Simulation summary

According to DFT-r2SCAN, Co7Nb2 (C2/m) (under biaxial strain of +1.6% in the (100) plane) has a DOS within ~0.2 eV of EF of 1.101 states/eV per atom, a spin polarization near the Fermi level of -48.45 % and a maximum spin magnetic moment on a single atom of 1.611 μ_B. According to HSE12, a (010)-oriented film of Ru2Si (roughly 8 angstroms thick) has a DOS within ~0.2 eV of EF of 0.272 states/eV per atom. At the DFT-r2SCAN level, Ni7Nb2 (C2/m) ([100], [010] shear strain component = +3%) shows a DOS within ~0.2 eV of EF of 0.724 states/eV per atom, an energy difference ΔE with respect to the unstrained lattice of 3.832 meV per atom and a shear stress of 3.449 GPa. At the DFT-HSE06 level, YCo3B2 (P6/mmm) (on the lattice of ScCo3B2) shows a DOS within ~0.2 eV of EF of 0.178 states/eV per atom, a spin polarization near the Fermi level of 11.64 % and a maximum spin magnetic moment on a single atom of 0.467 μ_B. According to r2SCAN+D3(BJ), HfZrVS6 (P312) (remark: doubtful) has a DOS within ~0.2 eV of EF of 0.507 states/eV per atom. At the DFT-PBEsol level, BiSnAg2Au2 (I4mm) shows a DOS within ~0.2 eV of EF of 0.326 states/eV per atom, a Hill shear modulus of 26.29 GPa, a polycrystalline Young's modulus (Hill) of 72.42 GPa, a single-crystal elastic constant C11 of 119.7 GPa, a single-crystal elastic constant C12 of 86.54 GPa and a single-crystal elastic constant C13 of 86.42 GPa. According to r2SCAN+rVV10, Ge9C (R3m) ([0001] axis strained uniaxially by +1.6%) has a DOS within ~0.2 eV of EF of 0.064 states/eV per atom, an energy difference ΔE with respect to the unstrained lattice of 2.891 meV per atom and an applied uniaxial stress (σ > 0 for tension) of 2.790 GPa. According to DFT-r2SCAN, Sn2Ga3PdCa3 (P-62m) (remark: doubtful) has a DOS within ~0.2 eV of EF of 0.334 states/eV per atom. According to optB86b-vdW, CoGeSTe (Cm) has a DOS within ~0.2 eV of EF of 0.524 states/eV per atom. At the DFT (LDA) level, VTiZrN3 (P3m1) (-4.5% (11-20) biaxial strain, out-of-plane dimension fixed) shows a DOS within ~0.2 eV of EF of 0.452 states/eV per atom, an energy difference ΔE with respect to the unstrained lattice of 101.2 meV per atom and an average in-plane stress (tensile positive) of -41.19 GPa. According to DFT-HSE06, Pd2Au2Bi (P4/mbm) has a DOS within ~0.2 eV of EF of 0.386 states/eV per atom. According to DFT-PBEsol, Sn2CuSb (R3m) has a DOS within ~0.2 eV of EF of 0.480 states/eV per atom, a free-carrier plasma energy averaged over all directions of 7.599 eV, an intraband plasma frequency ωp (E ∥ ab) of 6.540 eV, an intraband plasma frequency ωp (E ∥ c) of 9.365 eV, an orientation-averaged ρλ product of 9.339 10⁻¹⁶ Ω m² and a product of resistivity and electron mean free path in the ab plane of 12.73 10⁻¹⁶ Ω m². According to WC, Sc4InC2Pb (P-6m2) has a DOS within ~0.2 eV of EF of 0.461 states/eV per atom. At the r2SCAN+SOC level, Sr2CaGa2Ge2 (Immm) shows a DOS within ~0.2 eV of EF of 0.257 states/eV per atom. According to DFT-PBEsol, a (001)-oriented ZnLa2Ca surface (Immm) (12.3-Å-thick slab) has a DOS within ~0.2 eV of EF of 1.454 states/eV per atom. At the DFT-PBEsol level, a (110)-oriented Fe3Ta2Zr surface (P4/mmm) (8.6-Å-thick slab) shows a DOS within ~0.2 eV of EF of 0.759 states/eV per atom, a spin polarization near the Fermi level of 18.35 % and a maximum spin magnetic moment on a single atom of 0.511 μ_B.